PBE+D3 run on chalcopyrite LiInTe2 in I-42d finished: volume of the conventional unit cell = 526.2 Å³, number of atoms in the cell = 16
r²SCAN+rVV10 run on VTeSe in C2/m finished: unit cell volume = 284.4 Å³, number of formula units Z = 4
PBE run on PtPd2NiSi4 in Pm finished: volume of the unit cell = 115.7 Å³, number of atoms in the cell = 8, volume per atom = 14.46 Å³
PET-OMat-S (machine-learned potential) run on Au7Si2 in P-3m1 finished: unit cell volume (9 atoms) = 158.8 Å³
PET-MAD-S 1.6+D3(BJ) (machine-learned potential) run on rhombohedral BiI3 finished: unit cell volume (hexagonal axes) = 1015 Å³, number of atoms in the cell = 24
vdW-DF3-opt2 run on hexagonal Zr4InSnN2 (zirconium indium tin nitride) in P-6m2 finished: cell volume V (8 atoms) = 137.8 Å³
PBEsol run on tetragonal VWGe4 (vanadium tungsten germanide) in P4/mmm finished: cell volume = 87.48 Å³, number of formula units Z = 1
PBEsol run on orthorhombic AgCu2GaTe4 (silver copper gallium telluride) in Amm2 finished: cell volume V = 428.5 Å³, number of formula units Z = 2
r²SCAN+U run on orthorhombic FeMnSiO5 in Pnnm finished: cell volume V (Z = 4) = 395.2 Å³
PBEsol run on orthorhombic Zr3AlN (zirconium aluminum nitride) in Cmcm finished: volume of the conventional unit cell (Z = 4) = 341.9 Å³, volume per atom = 17.09 Å³
LAK run on cubic intermetallic ZnPdNiIn in F-43m finished: conventional cell volume (16 atoms) = 251.4 Å³, volume per atom = 15.71 Å³
r2SCAN run on cubic Si11N12 in I-43m finished: unit cell volume = 531.8 Å³, number of formula units Z = 2